At the vdW-DF-cx level, Pb5Ge3O11 in P3 shows a volume of the unit cell of 966.7 Å³ and a number of formula units Z of 3.
According to DFT-PBEsol, KLaF4 in P-6 has a volume of the unit cell (Z = 3) of 274.1 Å³ and a volume per atom of 15.23 Å³.
According to DFT-PBE, Y3LuO6 in Cm has a volume of the unit cell (20 atoms) of 269.8 Å³.
According to r2SCANh, Sc2TeSe2 in Immm has a volume of the unit cell of 270.3 Å³ and a number of atoms in the cell of 10.
At the r2SCAN+rVV10 level, C14H14N4O6 in P-1 shows a volume of the unit cell (Z = 1) of 324.1 Å³.
At the DFT-PBEsol level, Nb6AlIr in Pm-3, cubic shows a volume of the unit cell (Z = 1) of 134.4 Å³.
According to PBE+D3(BJ), zinc indium selenide in C2, monoclinic has a volume of the unit cell (Z = 2) of 378.4 Å³ and a volume per atom of 27.03 Å³.
According to DFT-PBEsol, VPd7 in I4/mmm, tetragonal has a volume of the unit cell of 228.6 Å³ and a number of atoms in the cell of 16.
According to DFT-PBE, LiBeAs in P4/nmm, tetragonal has a volume of the unit cell (6 atoms) of 87.59 Å³.
According to DFT-PBEsol, GaAlAs2 in R-3m has a volume of the unit cell (hexagonal axes) of 222.4 Å³, a number of formula units Z of 3 and a volume per atom of 18.53 Å³.
At the rev-vdW-DF2 level, Sb3B5N8 in Pmm2, orthorhombic shows a volume of the unit cell (16 atoms) of 211.3 Å³ and a volume per atom of 13.21 Å³.
According to PET-OMAD-S (machine-learned potential), Mg2SiSeS3 in P1, triclinic has a volume of the unit cell of 157.2 Å³ and a number of formula units Z of 1.
According to DFT (LDA), Sb in Im-3m has a volume of the unit cell (2 atoms) of 52.84 Å³.
According to DFT-PBEsol, cubic antiperovskite Ca3GeO in Pm-3m, cubic has a volume of the unit cell (5 atoms) of 102.5 Å³.
At the DFT-r2SCAN level, Ba2ScCrN4 in P-1 shows a volume of the unit cell of 274.1 Å³ and a number of formula units Z of 2.
At the DFT-r2SCAN level, TlGe2IBr4 in I4/mcm, tetragonal shows a volume of the unit cell of 1073 Å³ and a number of atoms in the cell of 32.
At the DFT-r2SCAN level, NbRhCoNi3 in R3m, rhombohedral (remark: not the ground state) shows a volume of the unit cell (hexagonal axes, Z = 3) of 218.5 Å³ and a volume per atom of 12.14 Å³.
At the DFT-PBEsol level, Mg8Al in I4/mmm, tetragonal shows a volume of the unit cell (18 atoms) of 391.2 Å³.
According to DFT-HSE06, L12 TiAl3 in Pm-3m has a volume of the unit cell of 61.84 Å³ and a number of atoms in the cell of 4.
At the PET-OMat-S (machine-learned potential) level, SnSi2O6 in C2 shows a volume of the unit cell of 267.9 Å³, a number of formula units Z of 2 and a volume per atom of 14.88 Å³.
According to DFT-r2SCAN, CsCl-type ScRh has a volume of the unit cell of 33.08 Å³, a number of atoms in the cell of 2 and a volume per atom of 16.54 Å³.
According to DFT-PBEsol, Li2HfN2 in P-3m1, trigonal has a volume of the unit cell of 48.73 Å³ and a number of atoms in the cell of 5.
According to DFT-HSE06, MgCdHgZnSe4 in Pm has a volume of the unit cell of 215.1 Å³, a number of formula units Z of 1 and a volume per atom of 26.89 Å³.
According to PBEsol+U, LaMnSbO6 in P312 has a volume of the unit cell of 118.6 Å³ and a number of atoms in the cell of 9.
At the DFT-PBEsol level, Co6CdCu2Si3 in Cmmm, orthorhombic shows a volume of the unit cell of 266.4 Å³ and a number of atoms in the cell of 24.
According to DFT-PBEsol, CdSn2As2 in R-3m has a volume of the unit cell (hexagonal axes, 15 atoms) of 360.0 Å³.
According to DFT-r2SCAN, La2RuSn4 in Amm2 has a volume of the unit cell of 378.7 Å³ and a number of formula units Z of 2.
According to DFT-r2SCAN, V7Cr6 in R-3m has a volume of the unit cell (hexagonal axes, Z = 3) of 493.5 Å³.
At the PET-OMAD-S (machine-learned potential) level, CaCdZnO3 in P2_1/m, monoclinic shows a volume of the unit cell of 143.1 Å³ and a number of formula units Z of 2.
At the r2SCAN+U level, Cs2LiNiF6 in C2/m, monoclinic shows a volume of the unit cell of 332.2 Å³, a number of formula units Z of 2 and a volume per atom of 16.61 Å³.
At the DFT (LDA) level, RhPt2Cu in Pmmm, orthorhombic shows a volume of the unit cell of 54.34 Å³ and a number of formula units Z of 1.
At the DFT-PBE level, Mn6AuInC2 in P4/mmm, tetragonal shows a volume of the unit cell (10 atoms) of 123.6 Å³ and a volume per atom of 12.36 Å³.